Computed values

When t-hafnium(IV) oxide is calculated with DFT (LDA), the unit cell volume is 63.39 Å³ and the number of atoms in the cell is 6.
When K4 P12 Si7 Sn5 in Pm is calculated with DFT (PBE), the conventional cell volume (28 atoms) is 723.9 Å³.
When Ag5Ga3 in C2/m is calculated with hybrid DFT (HSE06), the cell volume (Z = 2) is 276.4 Å³.
We ran RPBE on Nb1 W7 in C2/m and found that its cell volume V (Z = 2) is 262.1 Å³.